Cr12CdHgGe2 in Fm-3 was studied in PBEsol, where its cell volume (64 atoms) equals 796.6 Å³.
orthorhombic Gd₂MnCo₂ in Immm was studied in r²SCAN, where its conventional cell volume equals 190.9 Å³ and its number of formula units Z equals 2.
Within PBE+D3(BJ), trigonal Ga₄TeSe₂S in P3m1 is found to have a volume of the unit cell of 200.4 Å³ and a number of formula units Z of 1.
Within MACE-MPA-0 (machine-learned potential), orthorhombic Mg₂BiSb₃O₁₂ in Cmm2 is found to have a unit-cell volume (36 atoms) of 432.0 Å³ and a volume per atom of 12.00 Å³.
Within r²SCAN, orthorhombic ZrNb₂C₂ in Immm is found to have a conventional cell volume (10 atoms) of 141.6 Å³.
orthorhombic Cd₃HgO₄ in Pmmm was studied in r2SCAN+D3(BJ), where its unit cell volume equals 107.0 Å³ and its number of atoms in the cell equals 8.
Within PBEsol, MgAl in C2/m is found to have a cell volume V (Z = 4) of 152.7 Å³.
Within PBEsol+D3(BJ), zinc blende ZnTe is found to have a unit cell volume (Z = 4) of 215.8 Å³.
Within PBE0, rhombohedral Ni₂FeNbO₆ in R3 is found to have a volume of the unit cell (hexagonal axes, Z = 3) of 312.9 Å³ and a volume per atom of 10.43 Å³.
C6H6Br2As2O in P-1 was studied in rVV10, where its cell volume (34 atoms) equals 501.9 Å³.
Within optB88-vdW, wurtzite MgTe in P63mc is found to have a conventional cell volume of 136.8 Å³ and a number of formula units Z of 2.
Within HSE06, orthorhombic TlI₃ (thallium(I) triiodide) in Pnma is found to have a volume of the unit cell (16 atoms) of 692.8 Å³.
Within r2SCAN+U, CuCoF6 in P-31c is found to have a cell volume V (Z = 2) of 176.2 Å³.
hexagonal Sn (tin) in P6̄2m was studied in PBEsol, where its volume of the unit cell equals 236.5 Å³ and its number of atoms in the cell equals 9.
Within r²SCAN, Zr2Co3Cu4 in Fmmm is found to have a unit cell volume (Z = 4) of 483.8 Å³ and a volume per atom of 13.44 Å³.
hexagonal zinc(II) sulfide was studied in PBEsol, where its unit cell volume (Z = 2) equals 77.09 Å³.
Within r2SCAN+U, monoclinic K₂CoO₃ in C2/m is found to have a unit cell volume of 423.6 Å³ and a number of formula units Z of 4.
trigonal Ba₂H₃I in P3̄m1 was studied in r2SCAN+rVV10, where its conventional cell volume equals 139.3 Å³ and its number of formula units Z equals 1.
Within r²SCAN, FrBiN2 in Fd-3m is found to have a cell volume V (Z = 8) of 874.9 Å³.
Within PBEsol, ScZrZn4Ga2 in P-6m2 is found to have a unit cell volume of 130.8 Å³, a number of atoms in the cell of 8 and a volume per atom of 16.35 Å³.
Within GFN1-xTB (tight binding), zinc-blende AlP in F-43m is found to have a volume of the unit cell of 172.0 Å³ and a number of atoms in the cell of 8.
trigonal Ca₃Al₃Sn₂NbO₁₄ in P321 was studied in revTPSS, where its cell volume (Z = 1) equals 295.8 Å³.
Within PBEsol, HfCoGe in Pnma is found to have a unit cell volume (12 atoms) of 176.2 Å³.
Within HSE06, orthorhombic Cs₃TaS₂Po₂ in Fmm2 is found to have a unit cell volume (Z = 4) of 1489 Å³.